NpLaCl6 in P-6
functional: r2SCAN+U
V_zz(La): -3.28 ×10²¹ V/m²
EFG asymmetry (La): 0.00
absolute value of eQV_zz/h at the lanthanum nucleus: 16.3 MHz
highest NQR transition frequency for La: 3.50 MHz

VCu2O5 in Pnnm
functional: r2SCAN
average Bader charge of Cu: 1.34 e
average Bader charge of V: 2.25 e
average Bader charge of O: -0.99 e

NbCuAl in P4/nmm
functional: MACE-MPA-0 (machine-learned potential)
B_0: 118 GPa

Ga3Sc4N7 in Immm
functional: r2SCAN
remark: doubtful: two programs disagree under PBEsol
minimum optical phonon frequency ω_min at the Γ point (imaginary modes negative): -81.59 cm⁻¹